Mg4Nb2O9 (space group P-3c1), at 300 K | r2SCAN | lattice component of thermal conductivity (κl) 7.6 W/(m·K) | κ_lat without phonon-isotope scattering 7.7 W/(m·K) | lattice thermal conductivity of a polycrystal with 100 nm grains 4.9 W/(m·K) | thermal diffusivity due to phonons 2.7 mm²/s | isochoric heat capacity per unit volume 2.85 MJ/(m³ K) | heat-capacity-weighted anharmonic linewidth-to-frequency ratio in percent 1.8
SrCaPb (space group Pnma) | r2SCAN | Pb 6s orbital occupancy per atom 1.8 | DOS-weighted average of E − E_VBM over occupied Pb 6s states -8.00 eV | Pb 6p orbital occupancy per atom 4.5 | DOS-weighted average of E − E_VBM over occupied Pb 6p states -1.09 eV
Mg4TeSe3 (space group R3m) | r²SCAN+rVV10 | total magnetic moment per atom 0.00 μ_B/atom
β-krypton difluoride (space group P42/mnm), pressure: 4 GPa | r²SCAN+rVV10 | volume 16.7 Å³/atom
Ba6IrP2Br3 (space group C2/m), T/K = 600 | r²SCAN+rVV10 | phonon frequency below which 50% of the heat is carried for a grain size of 100 nm 37 1/cm | phonon frequency below which 90% of the heat is carried for a grain size of 100 nm 83 1/cm
BaAgScS3 (space group P21/m), electron transport | r²SCAN+SOC (remark: The undoped crystal's own electrons and holes change the coefficient by 10 μV/K or more up to 10¹⁸ per cm³ at 900 K, and the second set's often at heavier doping and lower temperature too. Those values hang on the gap, and on giving electrons and holes the same relaxation time. r2SCAN usually makes a gap too narrow. HSE06 gives these bands a gap of 1.66 eV) | maximum PF/τ at 300 K 4.6 ×10¹⁰ W/(m K² s) | maximum PF/τ at 600 K 11 ×10¹⁰ W/(m K² s) | maximum PF/τ at 900 K 18 ×10¹⁰ W/(m K² s)
C12H8CoN10 (space group C2/m) | HSE06 | clamped-ion dielectric permittivity ε(∞) 2.83 | refraction index 1.68 | birefringence Δn 0.095 | reflectance in the transparent region below the gap 0.065 | clamped-ion polarisability 31.9 Å³ per formula unit
NaY(BH4)4 (sodium yttrium borohydride) (space group C2221), (1 0 0)-oriented surface, a half-occupied layer of H termination above 2 H (out of B2H2), 2 B (out of B2H2), 2 H, a half-occupied layer of H and 2 H | r2SCAN | occupied surface-state level above the bulk VBM 0.70 eV | direction-averaged surface stress (tensile positive) 0.0 N/m
Pu2InGe (space group P4/mmm) | BEEF-vdW (remark: not the ground state) | electronic density of states near the Fermi level (within about 0.4 eV) 2.493 states/eV per atom | maximum site-projected spin moment 5.543 μ_B
HoCuS2 (space group Pnma) | r2SCAN | closest Cu–S contact distance 2.29 Å | closest Ho–S contact distance 2.64 Å
ZnBeSe2 (space group I-42d), Se vacancy | DD-RSH-CAM (remark: further charges may be stable) | (2+/0) level relative to the valence band maximum 1.75 eV | (2+/0) level's depth below the conduction band minimum 2.29 eV | (0/2-) level relative to the valence band maximum 3.50 eV | (0/2-) level's depth below the conduction band minimum 0.54 eV
Pm-3n V3Ge(111) on Fm-3m Yb(111) | r²SCAN+rVV10 | work of separation W_sep 2.66 J m-2 | shortest interatomic distance across the interface 2.85 Å
Na4PbCe3S8 (space group R-3m) | r2SCAN | transport spin polarization 99 %
Zn5S3F4 (space group C2221) | r²SCAN+rVV10 | bulk modulus K 92 GPa
Al2Te5 (space group C2/m), N on Te's site, site 4i at 0.18 0 0.61, in the growth that favours it most | r²SCAN+rVV10 with HSE06 band edges | defect formation energy of the 0 charge state for EF at the valence band edge 2.44 eV | defect formation energy of the -1 charge state for EF at the valence band edge 2.46 eV
Dy2Al3Si2 (space group C2/m) | r2SCAN | formation energy -0.59 eV/atom